Simulation summary

r2SCAN+rVV10 gives bismuth indium telluride (BiIn4Te3) in I4/mmm, tetragonal a mean Bader basin volume (Bi) of 35.2 Å³, a mean Bader basin volume (In) of 23.3 Å³ and a mean Bader basin volume (Te) of 36.3 Å³.
r²SCAN gives orthorhombic erbium pentaphosphate a distance to the next valence band of 0.00 eV.
r2SCAN with HSE06 band edges gives S on N's site in Ca(SCN)2 in C2/c a zero phonon line (electron capture at charge +1) of 2.34 eV, a relaxation energy (electron capture at charge +1) of 0.82 eV, a mean phonon energy (electron capture at charge +1) of 41 meV, a lower bound on the Huang Rhys factor (electron capture at charge +1) of 19.8, a classical barrier to nonradiative capture (electron capture at charge +1) of 0.72 eV and an emission peak if radiative (electron capture at charge +1) of 1.53 eV.
r²SCAN gives the 99Ru Mössbauer parameters of intermetallic Ru2MoGa in Fm-3m, cubic an isomer shift against Ru metal (Ru) of -0.35 mm/s, a quadrupole coupling (Ru) of 0.02 mm/s, a field gradient Vzz (Ru) of 0.24 ×10²¹ V/m² and a field gradient's asymmetry (Ru) of 0.00.
r²SCAN gives intermetallic CaPt2Al3 in C2/m, monoclinic a resistivity times mean free path along worst axis of 31.0 ×10⁻¹⁶ Ω m².
r2SCAN+rVV10 gives ReYNSeF2 in P-1, triclinic an energy of formation of -2.32 eV per atom.
r²SCAN gives Ni 2p core-level photoemission in nickel platinum silicide (Ni3PtSi4) in P21/m, monoclinic (reference: NiAl, in space group 221) a binding energy from the Fermi level of 853.51 eV, a binding energy shift of 0.71 eV, an initial state part of the shift of 0.72 eV and a screening part of the shift of -0.01 eV.
r2SCAN with HSE06 band edges predicts that a chlorine dopant on an oxygen site (Cl_O) in indium titanium oxide (In2Ti2O7) in C2/m, monoclinic (8j site at (0.23, 0.17, 0.21), most favorable growth conditions for the defect) (remark: further charges may be stable) has a formation energy with Fermi level at valence band top (charge +1) of -1.76 eV, a formation energy with Fermi level at valence band top (charge 0) of 2.02 eV and a formation energy with Fermi level at valence band top (charge -1) of 7.24 eV.
HSEsol+SOC gives InAlGa2As3Sb in Cm, monoclinic (-1% equibiaxial strain in (100)) a calculated smallest direct gap of 0.980 eV, an energy relative to the unstrained cell of 2.394 meV/atom and a mean in-plane stress, positive in tension of -1.567 GPa.
r²SCAN predicts that intermetallic LaAg4Zn in F-43m, cubic has an energy of formation of -0.15 eV per atom.
r²SCAN gives YAu4Al2 in Pnma an electrons per atom (filled shells, Y 4d) of 2.2, a band centre from the Fermi level (filled shells, Y 4d) of -2.91 eV, an electrons per atom (filled shells, Au 5d) of 9.6, a band centre from the Fermi level (filled shells, Au 5d) of -5.16 eV, an electrons per atom (filled shells, Al 3p) of 2.5 and a band centre from the Fermi level (filled shells, Al 3p) of -3.82 eV.
r²SCAN gives niobium chromium boride (NbCrB2) in Amm2, orthorhombic a states at the Fermi level of 0.51 per eV per atom.